Simulation summary

intermetallic PdNiAuIn in Pmmm, -3% equibiaxial strain in (001), other strain components zero
functional: DFT-PBEsol
remark: doubtful
average Fermi velocity: 4.393 10⁵ m/s

MnTe (manganese telluride) in P4/nmm
functional: rev-vdW-DF2
remark: not the ground state; doubtful
average Fermi velocity: 2.520 10⁵ m/s

IrCo3 in Pm-3m
functional: rMS-RPBEl
average Fermi velocity: 3.894 10⁵ m/s
maximum local spin moment: 1.919 μ_B

ScO (scandium oxide) in P6<sub>3</sub>/mmc
functional: DFT-PBEsol
remark: doubtful
average Fermi velocity: 3.724 10⁵ m/s

L21 GaFe<sub>2</sub>Ti, biaxial ε<sub>∥</sub> = +1.5%, (001) plane
functional: MS1
average Fermi velocity: 2.246 10⁵ m/s
spin polarization around the Fermi energy: -75.73 %
maximum local spin moment: 0.707 μ_B

BaSrRhGe (barium strontium rhodium germanide) in R3m
functional: SG4
remark: doubtful
average Fermi velocity: 2.076 10⁵ m/s